DFT results

Calculations on the (111) surface plane of HgPb26 intermetallic in Fm-3m with r2SCAN (remark: on the Pb side of (111), next to Pb) yield a ΔE‡_diss(NH3*, r²SCAN) of 2.00 eV, a kinetic barrier to dissociative adsorption of NH3 gas with the r2SCAN meta-GGA of 1.76 eV, an energy of dissociatively adsorbed NH3 with adjacent fragments, using the r²SCAN functional of 0.99 eV and a NH3 dissociation TS energy (r2SCAN) of 1.758 eV.
Calculations on the (101) surface plane of YNiSn intermetallic in Pnma with r2SCAN (remark: on (101), N next to Y, H to Ni and Y) yield a ΔE‡_diss(NH3*, r²SCAN) of 0.61 eV, a NH3 dissociation TS energy (r2SCAN) of -0.48 eV and an energy of dissociatively adsorbed NH3 with adjacent fragments, using the r²SCAN functional of -1.60 eV.